Calculated properties

[r2SCAN] Au2ZnSiO4 [No. 7]: ΔG(*OH) = 1.36 eV